| formula | symmetry | theory | result |
|---|---|---|---|
| rhombohedral LuScO3 (lutetium scandium oxide) | R3m, #160 | LAK | cell volume (hexagonal axes, Z = 3) 203.2 Å³; volume per atom 13.54 Å³ |
| tetragonal strontium palladium nitride SrPdN | P42/mmc, #131 | DFT-r2SCAN | volume of the unit cell 112.4 Å³; number of formula units Z 2 |
| rhombohedral scandium titanium hydride ScTi3H6 | R-3m, #166 | DFT-PBE | cell volume V (hexagonal axes, 30 atoms) 267.3 Å³ |
| Au8AgZn6 | R-3 | DFT-PBEsol | unit-cell volume (hexagonal axes) 756.2 Å³; number of formula units Z 3 |